We ran r2SCAN+SOC on holes in Sr₂BN₂Cl [#62] and found that its 300 K Seebeck coefficient when doped to 1e+18 carriers per cubic centimeter is 687 μV K⁻¹, its 300 K Seebeck coefficient when doped to 1e+19 carriers per cubic centimeter is 489 μV K⁻¹, its 300 K Seebeck coefficient when doped to 1e+20 carriers per cubic centimeter is 294 μV K⁻¹ and its 300 K Seebeck coefficient when doped to 1e+21 carriers per cubic centimeter is 115 μV K⁻¹.

We ran r2SCAN+rVV10 on RaSrPo2 [R-3m] and found that its me* is 0.37 m0.